First-principles data

| compound | functional | remark | formation energy per atom (ΔEf) [eV per atom] |
|---|---|---|---|
| a-Si₀.₆₂Y₀.₃₈O₁.₆₇₈N₀.₀₈₈ | DFT-r2SCAN | a learned potential made the glass | -3.137 |
| a-Si₀.₇₇Y₀.₁₃Mg₀.₀₅Ta₀.₀₅O₁.₄₆₁N₀.₂₉₉ | DFT-r2SCAN | a learned potential made the glass | -2.637 |